Computed values

crystal  space group  theory  result
C18H12O14Y2  P-1  r2SCAN+rVV10  cell volume (Z = 1) 489.9 Å³
BaSrNI  R3m  WC  cell volume (hexagonal axes) 339.8 Å³; number of formula units Z 3